According to PBEsol+D3(BJ), triclinic AgIn (space group #2) (remark: doubtful: it relaxed to a cell whose proportions differ from the given one's by over 8%) has a volume of the conventional unit cell of 77.12 Å³ and a number of atoms in the cell of 4.
At the vdW-DF-C09 level, WTiO4 (space group P-6m2) shows a volume of the conventional unit cell of 67.19 Å³, a number of formula units Z of 1 and a volume per atom of 11.20 Å³.